Within r²SCAN+rVV10, Tl6ICl5 [C2/m] is found to have a cell volume (Z = 2) of 797.0 Å³.
Within DFT (r2SCAN), RbClO3 [R3m] is found to have a cell volume (hexagonal axes) of 259.8 Å³ and a number of atoms in the cell of 15.
Within hybrid DFT (HSE06), AlIr6Cd5 [Immm] is found to have a cell volume (24 atoms) of 384.1 Å³ and a volume per atom of 16.00 Å³.
ZrPdIn2 [Cmcm] was studied in r²SCAN+SOC, where its cell volume equals 324.2 Å³ and its number of formula units Z equals 4.
Pa2GeS [I41/amd] was studied in DFT (r2SCAN), where its cell volume equals 367.2 Å³ and its number of atoms in the cell equals 16.
Within DFT (r2SCAN), Ti2Tc [I4/mmm] is found to have a cell volume (Z = 2) of 95.28 Å³ and a volume per atom of 15.88 Å³.
KBa(N3)2F [I4/mcm] was studied in r²SCAN+rVV10, where its cell volume (36 atoms) equals 592.2 Å³ and its volume per atom equals 16.45 Å³.
Al2YLaO6 [R32] was studied in DFT-PBEsol, where its cell volume (hexagonal axes, 30 atoms) equals 313.8 Å³.
Within PBE+U, GaCu2Gd2 [Cmce] is found to have a cell volume of 412.0 Å³, a number of atoms in the cell of 20 and a volume per atom of 20.60 Å³.
Within r²SCAN+rVV10, Ti2SrH6 [P-1] is found to have a cell volume of 758.9 Å³ and a number of atoms in the cell of 72.
PbRhLa [P-62m] was studied in DFT (r2SCAN), where its cell volume equals 216.1 Å³, its number of formula units Z equals 3 and its volume per atom equals 24.01 Å³.
Within DFT (r2SCAN), SnHgNa2 [F-43m] is found to have a cell volume of 380.3 Å³ and a number of formula units Z of 4.
Within DFT (r2SCAN), Pt2Al3 [P-3m1] is found to have a cell volume of 79.85 Å³ and a number of atoms in the cell of 5.
Within DFT (r2SCAN), Be2Ni [I4/mmm] is found to have a cell volume of 50.88 Å³, a number of atoms in the cell of 6 and a volume per atom of 8.480 Å³.
CuCaOTe [P4/nmm] was studied in MS-B86bl, where its cell volume equals 187.3 Å³ and its number of formula units Z equals 2.
Ag4Ni4Ge [I4/mmm] was studied in HISS (remark: doubtful: it relaxed to a cell whose proportions differ from the given one's by over 8%), where its cell volume equals 276.4 Å³ and its number of atoms in the cell equals 18.